DFT results

compound	symmetry	theory	ΔE_hull [meV atom⁻¹]	cohesive energy per atom [eV/atom]	theoretical density [g/cm3]	heat of formation with spin-orbit effects included [eV/atom]
ZnBaOTe	Cmcm	r²SCAN+rVV10	72	4.13	6.21	-1.814